Computed values

With r2SCAN meta-GGA, we obtain for zirconium tantalum nitride (ZrTa$_2$N) (space group P4/nmm, no. 129) a plasma energy ħω_p (r2SCAN) of 4.63 eV, a line resistivity at 8 nm linewidth and 300 K (square cross-section, r2SCAN) of 41.9 μΩ cm, a ρ$_{ph}$(77 K) from Ziman's formula with r2SCAN of 5.30 μΩ cm, a Drude relaxation time at 300 K (r2SCAN) of 6.9 fs, a phonon-limited temperature coefficient of resistivity α (r2SCAN, 300 K) of 0.373 % per K and a r2SCAN electrical resistivity anisotropy ratio (max/min) of 1.48. With r2SCAN meta-GGA, we obtain for LiRuIn$_2$ intermetallic (space group Fm$\bar{3}$m, no. 225) a plasma energy ħω_p (r2SCAN) of 6.08 eV, a line resistivity at 8 nm linewidth and 300 K (square cross-section, r2SCAN) of 25.4 μΩ cm, a ρ$_{ph}$(77 K) from Ziman's formula with r2SCAN of 2.20 μΩ cm, an electron mean free time in the Drude model at 300 K of 11.54 fs, a phonon-limited temperature coefficient of resistivity α (r2SCAN, 300 K) of 0.352 % per K and a r2SCAN electrical resistivity anisotropy ratio (max/min) of 1.00.